| Crystal | Symmetry | Case | Functional | Remark | Result |
|---|---|---|---|---|---|
| Y2C(0001)/CuScS2(11-20) junction | - | - | r²SCAN+rVV10 | this method failed a lab check: work of separation | work of separation (WoS) 1.83 J/m^2 |
| BaRh3Ge2 | Imma | - | DFT (r2SCAN) | - | L* 77; CIE 1976 a* coordinate -1; b* coordinate in CIELAB colour space 4; C* 4 |
| K4ZnAs2 | R-3m | Zn on As's site | r²SCAN+rVV10 with HSE06 band edges | - | ZPL energy for electron capture by the +1 charge state 0.74 eV; relaxation energy for electron capture in charge state +1 0.32 eV; average phonon energy for electron capture in charge state +1 16 meV; Huang–Rhys factor S (lower bound, electron capture, q = +1) 19.4; classical energy barrier to non-radiative electron capture by the defect in charge state +1 0.14 eV; E_em (radiative e⁻ capture, initial charge +1) 0.42 eV |
| SrNiBN | P4/nmm | - | DFT (r2SCAN) | - | g(E_F) 0.083 per eV per atom |